Computed values

r2SCAN meta-GGA predicts that YAgSnS3 in Pnma has a mean electron effective mass of 0.76 m_e.

EV93 predicts that a v_I (q = 0) center (next to 1 Cl and 1 I) in ICl (iodine monochloride) in Cm (32-atom host supercell) has a net spin moment of the cell of 0.999 μB and a largest spin moment on one atom of 0.145 μB.

r2SCAN on a learned potential's paths gives migration of the Pt interstitial in YPt₂B in P6₂22 (path: the easiest) a migration barrier of 0.37 eV.

r2SCAN meta-GGA gives Tm₃Ni₆Ga₂ in Im3̄m a root mean square Fermi speed of 0.23 ×10⁶ m/s, a coupling weighted logarithmic mean phonon energy of 15 meV, a coupling weighted root mean square phonon energy of 16 meV, a lambda times mean square phonon energy of 100 meV², a phonon energy below which half of lambda lies of 15 meV and a highest phonon energy of 35 meV.

r2SCAN meta-GGA predicts that YGa₂Ge in P4/mmm has a states at the Fermi level per eV per atom of its element (Y 4d) of 0.39, a states at the Fermi level per eV per atom of its element (Ga 4s) of 0.088, a states at the Fermi level per eV per atom of its element (Ga 4p) of 0.29, a states at the Fermi level per eV per atom of its element (Ge 4s) of 0.073 and a states at the Fermi level per eV per atom of its element (Ge 4p) of 0.28.

r2SCAN+U gives CoTi₄(PO₄)₆ in R3̄ (temp. 600 K) a lattice thermal conductivity of 1.8 W/(m K), an isotopically pure lattice thermal conductivity of 1.8 W/(m K), a lattice thermal conductivity in 100 nm grains of 1.7 W/(m K), a lattice thermal diffusivity of 0.62 mm²/s, an isochoric heat capacity of 2.84 MJ/(m³ K) and a heat capacity weighted anharmonic linewidth percent of frequency of 6.4.

r2SCAN+rVV10 gives a Sc₂SbSe(101) slab in Pmmn a work function of 4.3 eV.

r2SCAN meta-GGA predicts that NdSiO in C2/m (remark: not the ground state) has a largest spin moment on one atom of 2.909 μB.

r2SCAN+U+rVV10 gives NaSnVCl₆ in P3̄1c a mean Bader basin volume (Na) of 8.7 Å³, a mean Bader basin volume (Sn) of 22.5 Å³, a mean Bader basin volume (V) of 9.4 Å³ and a mean Bader basin volume (Cl) of 30.5 Å³.

r2SCAN+U predicts that FeOF (iron oxyfluoride) in P2₁/c has a bulk over shear modulus of 2.59, a longitudinal sound speed of 6.48 km/s, a transverse sound speed of 3.27 km/s, a mean sound speed of 3.67 km/s, a Debye temperature of 492 K and a minimum lattice thermal conductivity of 1.5 W/(m K).

r2SCAN meta-GGA gives a (001) slab of UAs₂ (uranium diarsenide) in P4/nmm (As-terminated, with U beneath) a tensile surface stress averaged over directions of 2.5 N/m.

r2SCAN shifted to the HSE06 gap gives Li₂Sc₂HfS₆ in C2/m a refractive index at 589 nm (perpendicular to the ab plane) of 2.50, a refractive index at 589 nm (along a) of 2.79 and a refractive index at 589 nm (along b) of 2.80.

r2SCAN meta-GGA predicts that WMnAs₂ in Pmn2₁ has a plasma frequency of 1.84 eV, a rms Fermi velocity of 2.87 ×10⁵ m/s, a resistivity times mean free path of 43.9 ×10⁻¹⁶ Ω m², a lowest plasma frequency of 1.75 eV, a highest plasma frequency of 1.95 eV and a resistivity times mean free path along best axis of 40.6 ×10⁻¹⁶ Ω m².

r2SCAN + SOC gives TiVMn₂ in P4/mmm an orbital moments (spins along c, Ti) of -0.011 μB, an orbital moments (spins along c, V) of -0.022 μB and an orbital moments (spins along a, V) of -0.022 μB.

r2SCAN meta-GGA predicts that GaMo₄Se₄S₄ in F4̄3m has a formation energy of -0.8 eV/atom.

r2SCAN meta-GGA gives Bi₄O₅I₂ in P2₁ an electron mass (along b) of 0.36 m_e, an electron mass (at 10° from [101]) of 0.77 m_e and an electron mass (at 6° from [10−1]) of 2.8 m_e.

GGA-PBEsol gives LiCoNi₄Ga₂ in R3̄m a volume of 11 Å³/atom.

r2SCAN + SOC gives electrons in RbDyS2 in R-3m a highest power factor over relaxation time (300 K) of 12 ×10¹⁰ W/(m K² s), a highest power factor over relaxation time (600 K) of 33 ×10¹⁰ W/(m K² s) and a highest power factor over relaxation time (900 K) of 60 ×10¹⁰ W/(m K² s).

r2SCAN + SOC gives Zn5Te4S in Imm2 a undoped Seebeck coefficient (900 K) of -356 μV/K.

r2SCAN + SOC gives electrons in Li2O in Pnma a Seebeck coefficient at 600 K (doping 1e+18 per cm³) of -556 μV/K, a Seebeck coefficient at 600 K (doping 1e+19 per cm³) of -360 μV/K, a Seebeck coefficient at 600 K (doping 1e+20 per cm³) of -174 μV/K and a Seebeck coefficient at 600 K (doping 1e+21 per cm³) of -51 μV/K.

r2SCAN+SOC predicts that In2Ga13Al9N15P9 in P31m (far pair) has a density of states within about 0.4 eV of the Fermi level of 0.054 states/eV per atom.

GGA-PBEsol gives Y2In3Ga3As8 in P3m1 a lowest optical phonon at the zone centre (negative if imaginary) of -26.25 cm⁻¹.

HSE06 + SOC gives CuRhSnS₄ in Imma a undoped carriers of each sign (900 K) of 1e+16 per cm³.

GGA-PBEsol predicts that Pt₃Ni₂ in C2/m has a volume of 13 Å³/atom.

r2SCAN meta-GGA predicts that CaIr₂Ge₂ in I4/mmm has a compliances at 0 K (S11 + S12) of 3.46 1/TPa, a compliances at 0 K (S13) of -1.31 1/TPa and a compliances at 0 K (S33) of 6.22 1/TPa.

r2SCAN+rVV10 gives Rb2AgVSe4 in Fddd (at 300 K) a lattice thermal conductivity of 0.43 W/(m K), an isotopically pure lattice thermal conductivity of 0.43 W/(m K), a lattice thermal conductivity in 100 nm grains of 0.38 W/(m K), a lattice thermal diffusivity of 0.33 mm²/s, an isochoric heat capacity of 1.31 MJ/(m³ K) and a heat capacity weighted anharmonic linewidth percent of frequency of 6.3.

r2SCAN meta-GGA predicts that Ca₂Pd₃AgGe₄ in P4̄m2 has a shear modulus of 24.6 GPa, a Young's modulus of 67.8 GPa, a Poisson ratio of 0.38, a density of 6.90 g/cm³, a hydrostatic bulk modulus of 92.0 GPa and a universal anisotropy index of 0.69.

r2SCAN+rVV10 predicts that Fr₂LiSmI₆ in Fm3̄m has a formation energy of -1.7 eV/atom.

r2SCAN meta-GGA gives Ag2CdGeS4 in Pmn21 a density of 4.77 g/cm³, an energy above competing phases of -10 meV/atom and a cohesive energy of 3.24 eV/atom. Experiment gives it a density of 4.8334 g/cm³ (orthorhombic, Pmn2_1, X-ray density).

PBE0 gives Zn₂In₂S₅ in R3m a lattice constant a of 3.893 Å and a lattice constant c of 45.729 Å. Experimentally, it has a = 3.85, c = 46.27 Å (IIIa, 300 K).

r2SCAN meta-GGA gives Zr₃Ni₄Bi₂Sb₂ in I4̄2m a mean electron effective mass of 0.79 m_e.

HSE06+D3(BJ) predicts that InAlS₃ in Cmc2₁ has a bulk modulus of 47 GPa.